First-principles data

| compound | space group | theory | remark | result |
|---|---|---|---|---|
| Ga1 V1 | P4/mmm | r2SCAN | The state that began with all its spins parallel has lost its moments, and lies 93 meV per spin above this order in r2SCAN, which is far less than parallel spins do in the model. So its spins don't follow the model, and none of these values can be relied on | Néel temperature T_N 1590 K; T_ord (mean field) 2080 K; Curie–Weiss θ -1540 K; spin-wave bandwidth 669 meV |
| Co2 Ge1 La2 | C2/c | r2SCAN | With all its spins parallel, the crystal lies 4.2 meV per spin above this order in r2SCAN, which is far less than in the model. So its spins don't follow the model, and none of these values can be relied on | Néel temperature T_N 165 K; T_ord (mean field) 601 K; Curie–Weiss θ 460 K; spin-wave bandwidth 771 meV; minimum spin-wave velocity 21 km/s |
| Cl6 K1 Os1 | C2/c | r2SCAN+rVV10 | - | Néel temperature T_N 45 K; T_ord (mean field) 68 K; Curie–Weiss θ -102 K; spin-wave bandwidth 14 meV; highest magnon speed 9.1 km/s; minimum spin-wave velocity 3.2 km/s |
| YCo2RhB2 | Cmmm | r2SCAN | - | Néel temperature T_N 231 K; T_ord (mean field) 376 K; spin-wave bandwidth 628 meV; highest magnon speed 100 km/s |